DFT results

When P$_2$Te$_2$S [R-3m] is calculated with r2SCAN+D3(BJ), the volume is 23 Å³/atom.

When In$_5$P$_2$Bi$_2$Sb [C2] (+1.5% biaxial strain in the (001) plane) is calculated with PET-OMAD-S (machine-learned potential), the energy relative to the unstrained cell is 2.853 meV/atom and the mean in-plane stress, positive in tension is 0.973 GPa.

We ran DFT (r2SCAN) on Ca2Pd2Ga [Immm] and found that its mean Bader charge (Ca) is 1.36 e, its mean Bader charge (Pd) is -1.24 e and its mean Bader charge (Ga) is -0.24 e.

We ran PBEsol+DMFT at 600 K with a fixed double counting, paramagnetic on FeScC [P4$_2$/mmc] (double counting: fixed, bands: pbesol, kelvin: 600) and found that its paramagnet's gap by DMFT is 0.0 eV, its mass enhancement by DMFT is 2.50, its electronic heat capacity coefficient γ by DMFT, per formula unit is 19.3 mJ/(mol K²), its paramagnet's largest lasting local moment along one axis by DMFT is 1.10 μB and its largest instantaneous local moment along one axis by DMFT is 1.99 μB.

When K6Na2MnW6O24·12H2O [R-3m] is calculated with r2SCAN+U, the nearest neighbours (O–H) is 0.97 Å, the nearest neighbours (W–O) is 1.76 Å, the nearest neighbours (Mn–O) is 1.93 Å, the nearest neighbours (Na–O) is 2.35 Å and the nearest neighbours (K–O) is 2.82 Å.

When MgCrO4 [Cmcm] (at 300 K) is calculated with DFT (r2SCAN), the lattice thermal conductivity (a) is 13 W/(m K), the lattice thermal conductivity (b) is 8.3 W/(m K) and the lattice thermal conductivity (c) is 7.3 W/(m K).

When ZnPdIr$_2$Mg$_2$Y$_3$ [Amm2] is calculated with DFT (r2SCAN), the states at Fermi level with spin-orbit coupling is 0.60 per eV per atom.

When Ir$_4$SrSi$_2$ [P4$_2$/mnm] is calculated with DFT (r2SCAN), the states at Fermi level with spin-orbit coupling is 0.45 per eV per atom.

We ran SevenNet-0 (machine-learned potential) on Al$_5$AgTi [P4/mmm] and found that its volume is 17 Å³/atom.

When Al2AsSb [R3m] is calculated with PBEsol+D3, the calculated smallest direct gap is 0.580 eV.

We ran DFT (r2SCAN) on the 99Ru Mössbauer parameters of InRu$_3$Nb$_2$ [P4/mmm] and found that its mean isomer shift against Ru metal is -0.21 mm/s.

When ordered Ga$_{0.5}$Al$_{0.5}$CrO$_3$ [R3] is calculated with r2SCAN+U, the net magnetic moment is 0.6 μB/atom.